r²SCAN run on orthorhombic Mn3Co (space group Cmcm) finished: net magnetic moment = 4.47 μB per formula unit
HSE run on tetragonal NaFeI4 (space group I-4) (remark: not the ground state) finished: net magnetic moment = 5.00 μB per formula unit
r²SCAN run on hexagonal BaPtO3 (space group P63mc) finished: net magnetic moment = 0.00 μB per formula unit
r2SCANh run on orthorhombic FrAuO2 (space group Cmcm) finished: net magnetic moment = 0.00 μB per formula unit
r2SCAN+rVV10 run on orthorhombic BiSc5Te4 (space group Immm) finished: net magnetic moment = 0.00 μB per formula unit
v2-sregTM run on orthorhombic Ti5NbFe6 (space group Immm) finished: net magnetic moment = 0.28 μB per formula unit
GGA-PBEsol run on Sc2ZrTiCo4 (space group P4/mmm) (remark: doubtful; another spin order may be lower) finished: net magnetic moment = 0.95 μB per formula unit
r2SCAN+rVV10 run on orthorhombic Ba3Pt4Bi4 (space group Immm) finished: net magnetic moment = 0.00 μB per formula unit
r²SCAN run on orthorhombic Y3Mn2Sn7 (space group Cmmm) finished: net magnetic moment = 0.00 μB per formula unit
r²SCAN run on orthorhombic Pd3Co2 (space group Cmmm) (remark: another spin order may be lower) finished: net magnetic moment = 5.05 μB per formula unit
r²SCAN run on Hf2NbSi2 (space group P4/mbm) finished: net magnetic moment = 0.00 μB per formula unit
r²SCAN run on tetragonal FeCoAu2 (space group P4/mmm) finished: net magnetic moment = 5.17 μB per formula unit
GGA-PBEsol run on tetragonal Cs2NiAl4Si2 (space group I4/mmm) finished: net magnetic moment = 0.00 μB per formula unit
r²SCAN run on trigonal Rb6(TeO3)TeF2 (space group P3m1) finished: net magnetic moment = 0.00 μB per formula unit
r²SCAN run on Ba3ZnTa2O9 (space group P-3m1) finished: net magnetic moment = 0.00 μB per formula unit
r²SCAN run on tetragonal K2UTcO6 (space group P4/mbm) finished: net magnetic moment = 0.29 μB per formula unit
rev-vdW-DF2 run on BeMnSbCl (space group Cm) finished: net magnetic moment = 0.00 μB per formula unit
r2SCAN+U+rVV10 run on hexagonal RbVCl3 (space group P63/mmc) finished: net magnetic moment = 0.00 μB per formula unit
r²SCAN run on rhombohedral MnCN2 (space group R-3m) finished: net magnetic moment = 0.00 μB per formula unit
r2SCAN+rVV10 run on LiBaPuTe3 (space group Cmcm) finished: net magnetic moment = 0.00 μB per formula unit
r2SCAN+U run on rhombohedral GaMoO3 (space group R3c) finished: net magnetic moment = 3.0 μB per formula unit
r²SCAN run on V2GaSn2 (space group Cmce) finished: net magnetic moment = 0.00 μB per formula unit
r²SCAN run on orthorhombic CsNaCaI4 (space group Pnma) finished: net magnetic moment = 0.00 μB per formula unit
r²SCAN run on cubic HoB6 (space group Pm-3m) (remark: 4f moments left out) finished: net magnetic moment = 0.00 μB per formula unit
HSE06+D3 run on monoclinic Cd2Al2Te5 (space group C2) finished: net magnetic moment = 0.00 μB per formula unit
vdW-DF3-opt2 run on monoclinic Ta2Se3S3 (space group P21/m) finished: net magnetic moment = 0.00 μB per formula unit
BEEF-vdW run on hexagonal Pd2Si (space group P-62m) finished: net magnetic moment = 0.00 μB per formula unit
r²SCAN run on CaRhF6 (space group P312) finished: net magnetic moment = 0.00 μB per formula unit
r²SCAN run on orthorhombic W2Be3Si (space group Cmcm) finished: net magnetic moment = 0.00 μB per formula unit
r²SCAN run on Ca2Zr4C3O3 (space group P21/m) finished: net magnetic moment = 0.00 μB per formula unit
r²SCAN run on monoclinic Sm2PtGe2 (space group C2/m) (remark: 4f moments left out; the magnetic order is undecided) finished: net magnetic moment = 0.21 μB per formula unit
HSE run on orthorhombic MoIBr2 (space group Cmcm) finished: net magnetic moment = 0.00 μB per formula unit